Computed values

DFT (PBE) run on Sr2IrSi5 (space group Amm2) finished: unit cell volume = 322.1 Å³, number of formula units Z = 2
rev-vdW-DF2 run on PtTa2S6 (space group C2/m) finished: unit cell volume (18 atoms) = 344.8 Å³
DFT (r2SCAN) run on Zr3Pd3In2Al (space group Amm2) finished: unit cell volume = 340.0 Å³, number of atoms in the cell = 18
r²SCAN+rVV10 run on RaPdAs2 (space group Cmcm) finished: unit cell volume (16 atoms) = 389.3 Å³